Formula & Space group & Theory & Result \\
\hline
U2Os3Si5 & C2/c & r2SCAN meta-GGA & ρλ figure of merit along the worst transport axis 90.7 ×10⁻¹⁶ Ω m² \\
Sr$_2$CuH$_6$ & I4/mmm & r2SCAN meta-GGA & ρλ figure of merit along the worst transport axis 71.1 ×10⁻¹⁶ Ω m² \\
Y$_2$Ni$_4$AlGe$_3$ & P$\bar{4}$m2 & r2SCAN meta-GGA & ρλ figure of merit along the worst transport axis 20.6 ×10⁻¹⁶ Ω m² \\
Ca$_2$Fe$_2$Co$_3$C$_4$ & Fmmm & r2SCAN meta-GGA & ρλ figure of merit along the worst transport axis 54.4 ×10⁻¹⁶ Ω m²; current spin polarisation P 33 % \\
Ti$_3$Pt$_2$Ga & P4/mmm & r2SCAN meta-GGA & ρλ figure of merit along the worst transport axis 27.3 ×10⁻¹⁶ Ω m² \\
Pd9AuSb2 & P4/mmm & r2SCAN meta-GGA & ρλ figure of merit along the worst transport axis 29.9 ×10⁻¹⁶ Ω m² \\
YMo$_2$Ge$_2$C & P4/mmm & r2SCAN meta-GGA & ρλ figure of merit along the worst transport axis 17.7 ×10⁻¹⁶ Ω m² \\
Ba$_7$In$_{10}$ & R$\bar{3}$m & r2SCAN meta-GGA & ρλ figure of merit along the worst transport axis 78.3 ×10⁻¹⁶ Ω m²; current spin polarisation P 21 % \\
Ca$_2$Ru$_2$Al & Immm & r2SCAN meta-GGA & ρλ figure of merit along the worst transport axis 53.6 ×10⁻¹⁶ Ω m² \\
Na2Pd2USe4 & C2/m & r2SCAN meta-GGA & ρλ figure of merit along the worst transport axis 488 ×10⁻¹⁶ Ω m² \\
Hf$_2$WAu & P4/mmm & r2SCAN meta-GGA & ρλ figure of merit along the worst transport axis 11.2 ×10⁻¹⁶ Ω m² \\
Ca$_8$Ga$_2$Al & C2/m & r2SCAN meta-GGA & ρλ figure of merit along the worst transport axis 151 ×10⁻¹⁶ Ω m²; current spin polarisation P 53 % \\